Simulation summary

[r²SCAN] trigonal Cd4Zn2Se5Te in P3m1, no. 156, at 2 gigapascals: a = 4.205 Å, c-axis lattice parameter = 21.00 Å, ρ = 5.695 g/cc, average distance from each atom to its closest neighbor = 2.565 Å, shortest center-to-vertex distance in the Se coordination polyhedron = 2.440 Å, longest Se bond length in the first coordination shell = 2.624 Å
[HSE06] trigonal tin ditelluride (SnTe2) in P-3m1, no. 164: calculated E_gap with SO coupling = 0.00 eV
[r2SCAN+rVV10] NaHoS2(10-14) covered by K(110): minimum interfacial distance = 3.18 Å, interface dipole potential = -0.354 eV
[r²SCAN] AgAsS in Pnma, at 300 K: 50% thermal conductivity accumulation frequency at 100 nm grain size = 47 cm⁻¹, 90% thermal conductivity accumulation frequency at 100 nm grain size = 139 cm⁻¹